MgHgPb2P4 (magnesium mercury lead phosphide) in I-4 / PET-OMAD-S (machine-learned potential) / cell volume V (16 atoms): 420.5 Å³
Cs2TlFeF6 in Fm-3m / r²SCAN / cell volume (Z = 4): 783.2 Å³
BaCeO3 (barium cerium oxide) in Pnma / r²SCAN / cell volume (20 atoms): 343.0 Å³
intermetallic Nb3Co2Al3 in P-62m / r²SCAN / volume of the unit cell (8 atoms): 123.0 Å³
Ni4BPb in P4/mmm / optB88-vdW / volume of the unit cell (6 atoms): 79.13 Å³
CaMgGe in P63/mmc / r²SCAN / unit cell volume (6 atoms): 140.0 Å³ / volume per atom: 23.33 Å³
Sn2Ge2Si3C in Pm / SevenNet-l3i5 (machine-learned potential) / unit cell volume (Z = 2): 351.8 Å³
ZrSnO3 in R3m / r²SCAN / cell volume V (hexagonal axes, 15 atoms): 220.3 Å³
InGaSe2 in R-3m / r²SCAN / volume of the conventional unit cell (hexagonal axes): 285.6 Å³ / number of atoms in the cell: 12
LiCuS (lithium copper sulfide) in F-43m / GGA-PBE / volume of the conventional unit cell (12 atoms): 172.9 Å³
LaPtPb2Si (lanthanum platinum lead silicide) in I4mm / optB88-vdW / unit cell volume: 258.7 Å³ / number of atoms in the cell: 10 / volume per atom: 25.87 Å³
ZrIr2Pt in P4/mmm / r²SCAN / unit cell volume: 62.64 Å³ / number of atoms in the cell: 4 / volume per atom: 15.66 Å³
LaMnOsO6 (lanthanum manganese osmium oxide) in P312 / r²SCAN / unit cell volume (9 atoms): 116.5 Å³ / volume per atom: 12.95 Å³
alpha-PtO2 in P-3m1 / PET-MAD-S 1.6+D3(BJ) (machine-learned potential) / unit cell volume (Z = 1): 34.35 Å³
HfCu8In3 in R3m / r²SCAN / unit cell volume (hexagonal axes, Z = 3): 522.4 Å³ / volume per atom: 14.51 Å³
Y3O3S in R-3 / r²SCAN / conventional cell volume (hexagonal axes, 42 atoms): 727.4 Å³
TiC3O8 in C2 / GGA-PBEsol / volume of the conventional unit cell (Z = 2): 212.3 Å³
CaCd2Sb2 (calcium cadmium antimonide) in C2/m / r2SCAN+rVV10 / volume of the conventional unit cell (Z = 2): 284.3 Å³
TlClO3 in R3m / HSE / volume of the unit cell (hexagonal axes): 288.4 Å³ / number of formula units Z: 3
intermetallic SmPdAl in Pnma / r²SCAN / unit-cell volume (Z = 4): 246.4 Å³ / volume per atom: 20.53 Å³
WMoSi4 in P4/mmm / r²SCAN / volume of the unit cell: 80.34 Å³ / number of formula units Z: 1
intermetallic IrAg3 in Cmmm / r²SCAN / conventional cell volume (Z = 2): 130.0 Å³
HfNi2Si2 in Fmmm / MACE-MPA-0 (machine-learned potential) / unit cell volume (Z = 4): 272.9 Å³
Cs6Pb3SnTe (cesium lead tin telluride) in P63mc / r2SCAN+rVV10 / cell volume (Z = 2): 1122 Å³